Simulation summary

compound & symmetry & method & remark & B/G & longitudinal speed of sound [km/s] & speed of sound (transverse waves) [km/s] & mean sound speed [km/s] & Debye temperature [K] & minimum lattice thermal conductivity [W/m-K] \\
\hline
ordered In0.25Al0.75Te & P6_3mc & r2SCAN+rVV10 & - & 1.62 & 3.15 & 1.83 & 2.04 & 190 & 0.37 \\
K2HgCl4·H2O & Pbam & DFT (r2SCAN) & - & 2.14 & 2.95 & 1.58 & 1.77 & 190 & 0.44 \\
(NH4)2PaF7 & P21/c & r2SCAN+rVV10 & - & 2.76 & 3.80 & 1.88 & 2.11 & 302 & 0.97 \\
MoTi6Sb2 & P-62m & DFT (r2SCAN) & metallic, and in good metals electrons carry most of the heat & 3.20 & 5.21 & 2.44 & 2.75 & 312 & 0.81 \\
PtNb2Se4S2 & C2/m & r2SCAN+rVV10 & metallic, and in good metals electrons carry most of the heat & 1.86 & 3.39 & 1.90 & 2.11 & 227 & 0.52 \\
CuPtYCa & Amm2 & DFT (r2SCAN) & metallic, and in good metals electrons carry most of the heat & 2.51 & 3.83 & 1.96 & 2.19 & 231 & 0.54 \\
Fe2Cs4S5 & P-1 & r2SCAN+rVV10 & - & 2.20 & 2.92 & 1.55 & 1.73 & 164 & 0.34 \\
PtPd8Nb2 & C2/m & DFT (r2SCAN) & metallic, and in good metals electrons carry most of the heat & 2.63 & 5.05 & 2.54 & 2.84 & 341 & 0.92 \\